Computed values

[HSE06] double perovskite LiLa₂TaO₆: calculated smallest direct gap = 5.67 eV, D_calc = 7.20 g/cm3, energy relative to competing phases = 9 meV/atom
[r²SCANh] Ba₂LaBiO₆ [Fm-3m, No. 225]: calculated smallest direct gap = 4.02 eV, D_calc = 6.96 g/cm3, energy relative to competing phases = 28 meV/atom; vs measured: Ba2LaBiO6 (monoclinic double perovskite, C2/m): optical gap = 1.77 eV (powder, diffuse reflectance)
[PBE0] YAlF6 [Fm-3m]: calculated smallest direct gap = 10.34 eV, D_calc = 3.04 g/cm3, energy relative to competing phases = -5 meV/atom
[r²SCAN+U] UWO₅ [P222₁, No. 17]: calculated smallest direct gap = 0.75 eV
[HSE06] Si₃As₄Te₃ [R3m, No. 160]: calculated smallest direct gap = 1.36 eV
[r²SCAN+rVV10] plutonium(IV) chloride (PuCl₄) [I4₁/amd, No. 141]: calculated smallest direct gap = 0.74 eV
[r²SCAN] NiPtO₃ [R-3, No. 148]: calculated smallest direct gap = 1.97 eV
[HSE06] ThGeO4 [I41/a]: calculated smallest direct gap = 6.08 eV
[HSE06] Mg₂AlO₂(BO₃) [P2/m, No. 10]: calculated smallest direct gap = 7.21 eV
[HSE06] Hf₃Rh₃Sb₂As [Imm2, No. 44]: calculated smallest direct gap = 1.61 eV
[HSE06] RbTlSbF₅ [Cm, No. 8]: calculated smallest direct gap = 4.67 eV
[HSE06+D3] LiBaSb [Pnma, No. 62]: calculated smallest direct gap = 0.94 eV, D_calc = 5.19 g/cm3, energy relative to competing phases = -84 meV/atom